Simulation summary

Task: estimate the DFT (r2SCAN) result for Li2O [P42/mnm] (at 600 K).
Answer: phononic part of the thermal conductivity 9.5 W/mK, isotopically pure lattice thermal conductivity 9.6 W/mK, lattice thermal conductivity κ_L for 100 nm grains 8.6 W/mK, lattice contribution to the thermal diffusivity 2.4 mm²/s, constant-volume heat capacity 4.02 MJ/(m³ K) and heat-capacity-weighted phonon–phonon linewidth in per cent of frequency 4.2